monoclinic KTaMoO6 (potassium tantalum molybdenum oxide) (Cc, monoclinic) / HSE06 / unit cell volume: 571.7 Å³ / number of formula units Z: 4
orthorhombic Sr2NiBi2O6 (strontium nickel bismuth oxide) (Cmce, orthorhombic) / PBE+U / cell volume V: 743.6 Å³ / number of atoms in the cell: 44
monoclinic BaN2 (barium nitride) (C2/c, monoclinic) / r2SCAN / cell volume V: 221.5 Å³ / number of atoms in the cell: 12
trigonal Fe(OH)Cl (P-3m1, trigonal) / r2SCAN+rVV10 / unit-cell volume (8 atoms): 107.6 Å³ / volume per atom: 13.45 Å³
double perovskite Cs2NaYCl6 / PBEsol / cell volume (40 atoms): 1210 Å³
rhombohedral Y4Hf3ZrO14 (yttrium hafnium zirconium oxide) (R-3m, rhombohedral) / PBE / unit-cell volume (hexagonal axes): 871.7 Å³ / number of formula units Z: 3 / volume per atom: 13.21 Å³
Ti5SnSi2 (I4/mcm) / r2SCAN / volume of the conventional unit cell: 531.1 Å³ / number of atoms in the cell: 32 / volume per atom: 16.60 Å³
monoclinic intermetallic Sc3Pt4Zn2 (C2/m, monoclinic) / r2SCAN / cell volume V (Z = 2): 304.7 Å³
monoclinic LaY2Sc3O9 (lanthanum yttrium scandium oxide) (Cm, monoclinic) / MACE-MPA-0 (machine-learned potential) / unit cell volume: 396.6 Å³ / number of formula units Z: 2
orthorhombic MgCuO2 (magnesium copper oxide) (Cmme, orthorhombic) / MACE-MPA-0 (machine-learned potential) / conventional cell volume (Z = 4): 156.9 Å³
rhombohedral InGaAl2O6 (indium gallium aluminum oxide) (R3, rhombohedral) / PBEsol / volume of the conventional unit cell (hexagonal axes): 294.7 Å³ / number of formula units Z: 3 / volume per atom: 9.824 Å³
tetragonal AlAsO4 (P-421m, tetragonal) / PBEsol / unit-cell volume: 110.1 Å³ / number of formula units Z: 2